First-principles data

Crystal & Symmetry & Theory & Unit cell volume [Å³] & Number of formula units Z & Volume per atom [Å³] \\
\hline
cubic Rb2CaMgF6 & Fm-3m, cubic & GGA-PBE & 640.4 & 4 & 16.01 \\